DFT results

BaLa4Se6 (Cmcm) was studied in r2SCAN+rVV10, where its computed band gap E$_g$ equals 0.0 eV. Within DFT (PBEsol), the calcium aluminum nitride Ca$_3$AlN$_3$ (P4/mmm) (remark: without LO-TO splitting) is found to have a top zone-centre optical mode of 950 1/cm.